Computed values

r²SCAN+rVV10, harmonic predicts that Zr2TeI2 (P63/mmc) has an upper bound over lower bound of the lowest forbidden phonon frequency range (DFT-r2SCAN, 1 if there is none) of 1.16, a r2SCAN zero-point vibrational energy of 25.9 meV per atom and a r2SCAN vibrational entropy at 298 K of 187.5 J/(mol K).
r²SCAN, harmonic predicts that calcite-type AlBO₃ has an upper bound over lower bound of the lowest forbidden phonon frequency range (DFT-r2SCAN, 1 if there is none) of 1.03, a r2SCAN zero-point vibrational energy of 114.5 meV per atom and a r2SCAN vibrational entropy at 298 K of 45.5 J/(mol K).
r²SCAN, harmonic gives cubic Ti₁₆Ru₁₅Sb (Fm3̄m) an upper bound over lower bound of the lowest forbidden phonon frequency range (DFT-r2SCAN, 1 if there is none) of 1, a r2SCAN zero-point vibrational energy of 39.3 meV per atom and a r2SCAN vibrational entropy at 298 K of 858 J/(mol K).
r²SCAN, harmonic predicts that cotunnite-type CaH₂ has an upper bound over lower bound of the lowest forbidden phonon frequency range (DFT-r2SCAN, 1 if there is none) of 2.16, a r2SCAN zero-point vibrational energy of 120.4 meV per atom and a r2SCAN vibrational entropy at 298 K of 35.4 J/(mol K). In the lab, it shows a standard entropy of 41.4 J/(mol K) (298.15 K).
r²SCAN+rVV10, harmonic predicts that cubic Ni₄HgSb₁₂ (Im3̄) has an upper bound over lower bound of the lowest forbidden phonon frequency range (DFT-r2SCAN, 1 if there is none) of 1.15, a r2SCAN zero-point vibrational energy of 23.9 meV per atom and a r2SCAN vibrational entropy at 298 K of 680 J/(mol K).
harmonic phonons (r²SCAN, with PBEsol+U's Born charges) predicts that orthorhombic Gd₇HfV₇SiO₃₂ (I222) has an upper bound over lower bound of the lowest forbidden phonon frequency range (DFT-r2SCAN, 1 if there is none) of 1.1, a r2SCAN zero-point vibrational energy of 72.1 meV per atom, a r2SCAN vibrational entropy at 298 K of 960 J/(mol K) and a constant-volume heat capacity at 298 K (r2SCAN, harmonic approximation) of 883 J/(mol K).
r²SCAN, harmonic gives orthorhombic PdPtBe₄ (Pmn2₁) (element: Be) an upper bound over lower bound of the lowest forbidden phonon frequency range (DFT-r2SCAN, 1 if there is none) of 1.05, a r2SCAN zero-point vibrational energy of 61.9 meV per atom, a r2SCAN vibrational entropy at 298 K of 122.4 J/(mol K), a mean vibration frequency of beryllium atoms with the r²SCAN meta-GGA of 433 cm-1, a Be-sublattice mean force constant at the r2SCAN level of 104 N/m and a one-dimensional root-mean-square displacement of beryllium at 0 K from r2SCAN of 0.0683 angstrom.
r²SCAN+rVV10, harmonic gives Y2GeTe4 (C2/m) an upper bound over lower bound of the lowest forbidden phonon frequency range (DFT-r2SCAN, 1 if there is none) of 1, a r2SCAN zero-point vibrational energy of 19.2 meV per atom and a r2SCAN vibrational entropy at 298 K of 315.0 J/(mol K).
r²SCAN+rVV10, harmonic gives monoclinic IrSb₂ (P2₁/c) (element: Sb) an upper bound over lower bound of the lowest forbidden phonon frequency range (DFT-r2SCAN, 1 if there is none) of 1, a r2SCAN zero-point vibrational energy of 28.6 meV per atom, a r2SCAN vibrational entropy at 298 K of 103.8 J/(mol K), a mean vibration frequency of antimony atoms with the r²SCAN meta-GGA of 159 cm-1, a Sb-sublattice mean force constant at the r2SCAN level of 200 N/m and a one-dimensional root-mean-square displacement of antimony at 0 K from r2SCAN of 0.0317 angstrom.
r²SCAN, harmonic predicts that cubic Mg₃GaN (Pm3̄m) has an upper bound over lower bound of the lowest forbidden phonon frequency range (DFT-r2SCAN, 1 if there is none) of 1, a r2SCAN zero-point vibrational energy of 48.0 meV per atom and a r2SCAN vibrational entropy at 298 K of 124.0 J/(mol K).
r²SCAN, harmonic gives hexagonal KSr₅Mn₆O₁₈ (P6₃/mcm) an upper bound over lower bound of the lowest forbidden phonon frequency range (DFT-r2SCAN, 1 if there is none) of 1.07, a r2SCAN zero-point vibrational energy of 63.3 meV per atom and a r2SCAN vibrational entropy at 298 K of 609 J/(mol K).
r²SCAN+rVV10, harmonic predicts that trigonal Pb₈Tb₁₈I₁₈Cl (P3̄m1) (element: Cl) has an upper bound over lower bound of the lowest forbidden phonon frequency range (DFT-r2SCAN, 1 if there is none) of 1, a r2SCAN zero-point vibrational energy of 16.8 meV per atom, a r2SCAN vibrational entropy at 298 K of 2160 J/(mol K), a mean vibration frequency of chlorine atoms with the r²SCAN meta-GGA of 128 cm-1, a Cl-sublattice mean force constant at the r2SCAN level of 35 N/m and a one-dimensional root-mean-square displacement of chlorine at 0 K from r2SCAN of 0.0625 angstrom.
r²SCAN, harmonic gives tetragonal Rh₇IrAl₈ (P4/mmm) an upper bound over lower bound of the lowest forbidden phonon frequency range (DFT-r2SCAN, 1 if there is none) of 1.17, a r2SCAN zero-point vibrational energy of 44.2 meV per atom and a r2SCAN vibrational entropy at 298 K of 398 J/(mol K).
r²SCAN+rVV10, harmonic predicts that cubic VTc₂Ge (Fm3̄m) has an upper bound over lower bound of the lowest forbidden phonon frequency range (DFT-r2SCAN, 1 if there is none) of 1, a r2SCAN zero-point vibrational energy of 37.0 meV per atom and a r2SCAN vibrational entropy at 298 K of 112.4 J/(mol K).
r²SCAN, harmonic predicts that trigonal Li₂SnF₆ (P3̄1m) (element: Sn) has an upper bound over lower bound of the lowest forbidden phonon frequency range (DFT-r2SCAN, 1 if there is none) of 1, a r2SCAN zero-point vibrational energy of 57.9 meV per atom, a r2SCAN vibrational entropy at 298 K of 186.3 J/(mol K), a mean vibration frequency of tin atoms with the r²SCAN meta-GGA of 218 cm-1, a Sn-sublattice mean force constant at the r2SCAN level of 559 N/m and a one-dimensional root-mean-square displacement of tin at 0 K from r2SCAN of 0.0331 angstrom.
r²SCAN+rVV10, harmonic gives rhombohedral LaSiTe₃ (R3̄) an upper bound over lower bound of the lowest forbidden phonon frequency range (DFT-r2SCAN, 1 if there is none) of 1.49, a r2SCAN zero-point vibrational energy of 25.9 meV per atom and a r2SCAN vibrational entropy at 298 K of 215.5 J/(mol K).
r²SCAN, harmonic predicts that tetragonal Hf₂WSi₂ (P4/mbm) (element: Hf) has an upper bound over lower bound of the lowest forbidden phonon frequency range (DFT-r2SCAN, 1 if there is none) of 1.89, a r2SCAN zero-point vibrational energy of 42.3 meV per atom, a r2SCAN vibrational entropy at 298 K of 142.0 J/(mol K), a mean vibration frequency of hafnium atoms with the r²SCAN meta-GGA of 133 cm-1, a Hf-sublattice mean force constant at the r2SCAN level of 215 N/m and a one-dimensional root-mean-square displacement of hafnium at 0 K from r2SCAN of 0.0282 angstrom.
r²SCAN, harmonic predicts that trigonal NaB₃N (P3̄m1) has an upper bound over lower bound of the lowest forbidden phonon frequency range (DFT-r2SCAN, 1 if there is none) of 1.16, a r2SCAN zero-point vibrational energy of 113.9 meV per atom and a r2SCAN vibrational entropy at 298 K of 52.0 J/(mol K).
r²SCAN, harmonic gives Li3Ag2F4 (R-3m) an upper bound over lower bound of the lowest forbidden phonon frequency range (DFT-r2SCAN, 1 if there is none) of 1, a r2SCAN zero-point vibrational energy of 48.0 meV per atom and a r2SCAN vibrational entropy at 298 K of 222.3 J/(mol K).
r²SCAN, harmonic gives tetragonal LiPd₇As₂ (I4/mmm) an upper bound over lower bound of the lowest forbidden phonon frequency range (DFT-r2SCAN, 1 if there is none) of 1.12, a r2SCAN zero-point vibrational energy of 28.9 meV per atom and a r2SCAN vibrational entropy at 298 K of 359 J/(mol K).
r²SCAN, harmonic gives monoclinic HfSi₂O₆ (C2/c) an upper bound over lower bound of the lowest forbidden phonon frequency range (DFT-r2SCAN, 1 if there is none) of 1, a r2SCAN zero-point vibrational energy of 92.6 meV per atom and a r2SCAN vibrational entropy at 298 K of 138.6 J/(mol K).
r²SCAN, harmonic gives tetragonal NiMn₅N₅ (P4/mmm) an upper bound over lower bound of the lowest forbidden phonon frequency range (DFT-r2SCAN, 1 if there is none) of 1.03, a r2SCAN zero-point vibrational energy of 59.3 meV per atom, a r2SCAN vibrational entropy at 298 K of 217 J/(mol K) and a harmonic ρc_v(298 K) from r2SCAN of 3.54 MJ/(m³·K).
r²SCAN+rVV10, harmonic predicts that CsLiLa2S4 (Cmcm) (element: Li) has an upper bound over lower bound of the lowest forbidden phonon frequency range (DFT-r2SCAN, 1 if there is none) of 1.08, a r2SCAN zero-point vibrational energy of 33.7 meV per atom, a r2SCAN vibrational entropy at 298 K of 269.6 J/(mol K), a mean vibration frequency of lithium atoms with the r²SCAN meta-GGA of 356 cm-1, a Li-sublattice mean force constant at the r2SCAN level of 54 N/m and a one-dimensional root-mean-square displacement of lithium at 0 K from r2SCAN of 0.0868 angstrom.
r²SCAN, harmonic gives tetragonal Ti₂Cd (I4/mmm) an upper bound over lower bound of the lowest forbidden phonon frequency range (DFT-r2SCAN, 1 if there is none) of 1, a r2SCAN zero-point vibrational energy of 33.4 meV per atom and a r2SCAN vibrational entropy at 298 K of 94.5 J/(mol K).